1. wurtz-stannite Li2CdSnS4, temperature: 300, mass of: Li, mass: 63.5: Boltzmann equation in the hybrid HSE06, with Li's mass set to 63.5 HSE06 Boltzmann-transport mean phonon thermal conductivity at 300 K with mass substitution on one element 5.13 W m-1 K-1, largest principal value of the HSE06 BTE lattice thermal conductivity tensor at 300 K after mass substitution on one element 6.19 W m-1 K-1, phonon thermal conductivity κph in the lowest-κ direction at 300 K, from the Boltzmann equation with the HSE06 hybrid functional and a modified mass for one element 3.57 W m-1 K-1, κL,max/κL,min at 300 K (HSE06 phonon BTE, mass of one element altered) 1.73, directionally averaged lattice thermal conductivity of the isotopically pure crystal at 300 K from the Boltzmann transport equation using HSE06, with an altered atomic mass for one element 5.24 W m-1 K-1, phonon ⟨Γ/ω⟩ at 300 K (HSE06, BTE, modified mass for one element) 2.51 %